Calculated properties

We ran r2SCAN meta-GGA on rhombohedral intermetallic Sc4RhAu2Zn [R-3m] and found that its ħω_p (intraband, unscreened) is 4.57 eV, its lowest principal unscreened plasma frequency is 4.01 eV, its energy of the lowest-lying plasmon is 12.30 eV, its localised surface plasmon Q factor (−ε1/ε2) for 633 nm light is 0.31, its solar absorptivity of the opaque material is 41 % and its luminous transmittance of a 10 nm thick film is 46 %.
We ran r2SCAN meta-GGA on tetragonal BaNb4O6 (barium niobium oxide) [P4/mmm] and found that its intraband plasma frequency Ωp is 3.3 eV, its RMS Fermi speed is 0.52 ×10⁶ m/s, its electron–phonon coupling-weighted log-average phonon energy ħω_log is 30 meV, its λ-weighted rms phonon frequency √⟨ω²⟩ is 37 meV, its λ⟨(ħω)²⟩ is 350 meV² and its median phonon energy weighted by α²F(ω)/ω is 29 meV.
We ran r2SCAN+U on rhombohedral ScGaCr2O6 (scandium gallium chromium oxide) [R3] and found that its Sc-site Vzz is 2.98 ×10²¹ V/m², its EFG asymmetry parameter η at the Sc site is 0.00, its absolute value of eQV_zz/h at the scandium nucleus is 15.8 MHz, its Sc NQR frequency ν_NQR (highest line) is 3.39 MHz, its Ga-site Vzz is 2.94 ×10²¹ V/m² and its EFG asymmetry parameter η at the Ga site is 0.00.
When trigonal CsTlCeCl6 (cesium thallium cerium chloride) [P-31c] is calculated with r2SCAN+rVV10, the ΔEf is -2.08 eV atom⁻¹.
When tetragonal GeZr3O8 [I-42m] (cell parameters taken from HfZr3O8) is calculated with r2SCANh, the calculated electronic band gap is 5.35 eV.
We ran r2SCAN+rVV10 on tetragonal NaZn2GaSe4 (sodium zinc gallium selenide) [I-42m] and found that its centroid of the occupied Se 4p PDOS (E_VBM = 0) is -2.01 eV.
When tetragonal intermetallic LaIr2Sn2 [P4/nmm] is calculated with r2SCAN meta-GGA, the minimum iridium–tin bond distance d_min is 2.59 Å and the minimum lanthanum–iridium bond distance d_min is 3.42 Å.
When orthorhombic CuAlTeS [I2_12_12_1] is calculated with r2SCAN meta-GGA, the static relative permittivity is 9.4.
When a random substitutional alloy of HgxZn1−xTe (x = 0.371) [F-43m] is calculated with r2SCAN+rVV10, the mean first-shell distance R for Hg–Te pairs is 2.81 Å and the mean first-shell distance R for Zn–Te pairs is 2.64 Å.
We ran r2SCAN meta-GGA on tetragonal intermetallic MoPd6Ag [P4/mmm] and found that its width of the hyperbolic region is 0.00 eV and its avg. Im ε_inter for λ from 800 to 2500 nm is 60.
When orthorhombic HfNbTa2Ge2 (hafnium niobium tantalum germanide) [Cmcm] (under 2.5 GPa) is calculated with r2SCAN+SOC, the calculated electronic band gap is 0.00 eV.
We ran SevenNet-l3i5 (machine-learned potential) on monoclinic Na2YBiO4 (sodium yttrium bismuth oxide) [P2/m] and found that its ΔEf is -2.05 eV atom⁻¹.
When Rb2BaMo2O8 [R-3m] is calculated with r2SCAN meta-GGA, the splitting of the top two valence bands is 0.02 eV.
When tetragonal intermetallic Hf6ZnAl [P4/mmm] is calculated with r2SCAN meta-GGA, the unscreened plasma frequency is 3.22 eV, the rms band velocity at the Fermi level is 2.93 ×10⁵ m/s, the interconnect figure of merit ρλ is 15.3 ×10⁻¹⁶ Ω m², the lowest free-carrier plasma energy is 3.18 eV, the maximum plasma frequency is 3.28 eV and the ρ × λ (best axis) is 14.6 ×10⁻¹⁶ Ω m².
When monoclinic Y2NiRuO6 (yttrium nickel ruthenium oxide) [P2_1/c] is calculated with r2SCAN+U, the net magnetic moment μ is 0.00 μB/atom.
When monoclinic intermetallic Ta8WMo2 [C2/m] is calculated with r2SCAN meta-GGA, the minimum tantalum–molybdenum bond distance d_min is 2.71 Å and the minimum tantalum–tungsten bond distance d_min is 2.73 Å.
When interstitial N in BaSiN2 [Cmce] is calculated with r2SCAN with HSE06 band edges, the ZPL (e⁻ capture at q = 0) is 2.30 eV, the dFC (electron capture, initial charge state 0) is 0.70 eV, the mean phonon energy Eph for capture of an electron by the 0 charge state is 80 meV, the lower-bound Huang-Rhys factor for capture of an electron by the defect with charge 0 is 8.7, the classical barrier for electron capture by multiphonon emission at a center of charge 0 is 0.92 eV and the Eem (radiative e⁻ capture, initial charge 0) is 1.60 eV.
When tetragonal Sr2TaPt7P3 (strontium tantalum platinum phosphide) [I-4m2] is calculated with r2SCAN meta-GGA, the unscreened plasma frequency is 2.66 eV, the rms band velocity at the Fermi level is 3.29 ×10⁵ m/s, the interconnect figure of merit ρλ is 26.2 ×10⁻¹⁶ Ω m², the lowest free-carrier plasma energy is 1.94 eV, the maximum plasma frequency is 2.96 eV and the ρ × λ (best axis) is 21.9 ×10⁻¹⁶ Ω m².
When Na5Co3F14 [P21/c] is calculated with r2SCAN+U, the ratio of bulk modulus to shear modulus is 1.76, the compressional wave velocity is 4.82 km/s, the S-wave velocity VS is 2.74 km/s, the average elastic wave velocity vm is 3.05 km/s, the characteristic Debye temperature Θ is 392 K and the minimum lattice thermal conductivity is 1.1 W/m·K.
We ran r2SCAN50 on hexagonal NaCdP (sodium cadmium phosphide) [P6_3/mmc] and found that its calculated lowest direct band-gap energy E_dir is 3.332 eV.
When a (0001)-oriented surface of theophrastite (Ni(OH)2) (terminated by H over O, from the bulk band edges) is calculated with r2SCAN+U+rVV10, the E_vac − E_CBM is -0.15 eV.
We ran r2SCAN meta-GGA on LuNi2Ge2 [I4/mmm] and found that its ΔEf is -0.65 eV atom⁻¹.
When triclinic C17H14Cu2I2NP [P-1] is calculated with HSE06 hybrid DFT, the calculated smallest valence-to-conduction band separation at the same k-point is 2.82 eV, the calculated band gap including spin-orbit coupling is 2.68 eV and the calculated smallest direct gap including spin–orbit coupling (SOC) is 2.74 eV.
When n-type conduction in rhombohedral Sn3GeTe4 [R3m] is calculated with HSE06 + spin-orbit coupling, the Seebeck coefficient at 900 K and a carrier concentration of 1e+18 cm⁻³ is 80 uV/K, the Seebeck coefficient at 900 K and a carrier concentration of 1e+19 cm⁻³ is -102 uV/K, the Seebeck coefficient at 900 K and a carrier concentration of 1e+20 cm⁻³ is -215 uV/K and the Seebeck coefficient at 900 K and a carrier concentration of 1e+21 cm⁻³ is -132 uV/K.